Computed values

r2SCAN+U gives monoclinic RbPb2CeBr8 (P2/m) a formation energy relative to the convex hull of 50 meV per atom and a density of 4.51 g/cc.